DFT results

1. Ra₂CaTe₃ [P3̄m1]: r2SCAN+rVV10 energy above the convex hull 39 meV/atom, energy of cohesion 4.11 eV/atom, D_calc 5.83 g cm⁻³, formation enthalpy with spin-orbit coupling -1.927 eV/atom
2. CsIn₃F₁₀ [Pmma]: r²SCAN energy above the convex hull 0.0 meV/atom, energy of cohesion 4.08 eV/atom, D_calc 5.13 g cm⁻³
3. Cs₄(O₂)₆Cl [Im3̄]: r²SCAN energy above the convex hull 56 meV/atom, energy of cohesion 2.98 eV/atom, D_calc 3.29 g cm⁻³
4. Sr₃CaSb₂S [Immm]: r2SCAN+rVV10 energy above the convex hull 77 meV/atom, energy of cohesion 3.92 eV/atom, D_calc 3.98 g cm⁻³, formation enthalpy with spin-orbit coupling -1.531 eV/atom
5. Tl₂MnF₅ [P4/mmm]: r2SCAN+U energy above the convex hull 7 meV/atom, D_calc 6.19 g cm⁻³, formation enthalpy with spin-orbit coupling -2.351 eV/atom
6. Rb₃ErSc₂S₆ [C2/m]: r2SCAN+rVV10 (remark: 4f levels left out) energy above the convex hull 5 meV/atom, D_calc 3.94 g cm⁻³
7. GdPtF7 [P21/c]: r²SCAN energy above the convex hull 0.0 meV/atom, energy of cohesion 4.58 eV/atom, D_calc 6.21 g cm⁻³, formation enthalpy with spin-orbit coupling -2.834 eV/atom
8. Fr₃NpCl₆ [C2/m]: r2SCAN+U energy above the convex hull 0.0 meV/atom, D_calc 4.41 g cm⁻³
9. CsKSiTe₂S [P1̄]: r2SCAN+rVV10 energy above the convex hull 18 meV/atom, energy of cohesion 3.41 eV/atom, D_calc 3.55 g cm⁻³, formation enthalpy with spin-orbit coupling -0.974 eV/atom
10. Rb₃Sr₂CaCl₉ [P3̄m1]: r2SCAN+rVV10 energy above the convex hull 74 meV/atom, energy of cohesion 3.96 eV/atom, D_calc 2.61 g cm⁻³
11. TaVIr₂Ge₂ [Pm]: r²SCAN energy above the convex hull 12 meV/atom, energy of cohesion 6.39 eV/atom, D_calc 12.35 g cm⁻³, formation enthalpy with spin-orbit coupling -0.620 eV/atom
12. cubic Mg₃P₂: r²SCAN energy above the convex hull 0.0 meV/atom, energy of cohesion 3.20 eV/atom, D_calc 2.07 g cm⁻³ [experiment: density = 2.055 g/cm³]
13. Li₂Mg₂US₆ [C2/m]: r²SCAN energy above the convex hull 62 meV/atom, energy of cohesion 4.21 eV/atom, D_calc 3.75 g cm⁻³, formation enthalpy with spin-orbit coupling -1.525 eV/atom
14. Ba₂LaWO₆ [P2₁/c]: r2SCAN+U energy above the convex hull 32 meV/atom, D_calc 7.17 g cm⁻³
15. LiTl₃S₂ [C2/m]: r2SCAN+rVV10 energy above the convex hull 36 meV/atom, energy of cohesion 3.13 eV/atom, D_calc 7.13 g cm⁻³, formation enthalpy with spin-orbit coupling -0.602 eV/atom
16. Bi₃FeCr₂O₁₂ [C2/c]: r2SCAN+U energy above the convex hull 0.0 meV/atom, D_calc 6.75 g cm⁻³, formation enthalpy with spin-orbit coupling -1.523 eV/atom
17. K₂LiTiBr₆ [P2₁/c]: r2SCAN+U+rVV10 energy above the convex hull 0.0 meV/atom, D_calc 3.63 g cm⁻³
18. Mg₂ZrS₄ [Cmcm]: r²SCAN energy above the convex hull 67 meV/atom, energy of cohesion 4.65 eV/atom, D_calc 3.38 g cm⁻³
19. RbTl₂HgBr₅ [I4/mcm]: r2SCAN+rVV10 energy above the convex hull 9 meV/atom, energy of cohesion 2.58 eV/atom, D_calc 6.22 g cm⁻³, formation enthalpy with spin-orbit coupling -1.025 eV/atom
20. C6H2Br2ClF [P21/c]: r2SCAN+rVV10 energy above the convex hull 244 meV/atom, energy of cohesion 4.81 eV/atom, D_calc 2.64 g cm⁻³
21. CuZn(SeO₃)₂ [P2₁/c]: r²SCAN energy above the convex hull 41 meV/atom, energy of cohesion 3.70 eV/atom, D_calc 5.44 g cm⁻³
22. Ba6TeSe5 [C2/m]: r2SCAN+rVV10 energy above the convex hull 11 meV/atom, energy of cohesion 4.78 eV/atom, D_calc 5.00 g cm⁻³, formation enthalpy with spin-orbit coupling -2.336 eV/atom
23. K2NpW3O12 [R-3m]: r²SCAN energy above the convex hull 75 meV/atom, energy of cohesion 6.08 eV/atom, D_calc 5.96 g cm⁻³, formation enthalpy with spin-orbit coupling -2.519 eV/atom
24. Sr₂Zn₂O₂TeS [P3m1]: r²SCAN energy above the convex hull 26 meV/atom, energy of cohesion 4.10 eV/atom, D_calc 4.85 g cm⁻³, formation enthalpy with spin-orbit coupling -1.918 eV/atom
25. NaZnPOS₃ [P1]: r²SCAN energy above the convex hull 58 meV/atom, energy of cohesion 3.65 eV/atom, D_calc 2.66 g cm⁻³
26. MnGeF₄ [Pmn2₁]: r2SCAN+U energy above the convex hull 107 meV/atom, D_calc 3.80 g cm⁻³
27. K₂TlTiBr₆ [P1̄]: r2SCAN+U+rVV10 energy above the convex hull 29 meV/atom, D_calc 3.95 g cm⁻³, formation enthalpy with spin-orbit coupling -1.516 eV/atom
28. Rb₂KNpSe₄ [P2/m]: r2SCAN+rVV10 energy above the convex hull 78 meV/atom, energy of cohesion 3.70 eV/atom, D_calc 4.77 g cm⁻³, formation enthalpy with spin-orbit coupling -1.424 eV/atom
29. K₂LaPrS₄ [P2/m]: r2SCAN+rVV10 (remark: 4f levels left out) energy above the convex hull 0.0 meV/atom, D_calc 3.57 g cm⁻³
30. Mg₃GeI₈ [R3̄m]: r2SCAN+rVV10 energy above the convex hull 3 meV/atom, energy of cohesion 2.75 eV/atom, D_calc 4.62 g cm⁻³, formation enthalpy with spin-orbit coupling -0.973 eV/atom
31. TbCu(SO₄)(OH)₃ [Pnma]: r2SCAN+U (remark: 4f levels left out) energy above the convex hull 0.0 meV/atom, D_calc 4.46 g cm⁻³, net magnetisation without the 4f contribution 1 μB per formula unit
32. SrMn₃O(PO₄)₃ [P2₁/m]: r2SCAN+U energy above the convex hull 5 meV/atom, D_calc 3.83 g cm⁻³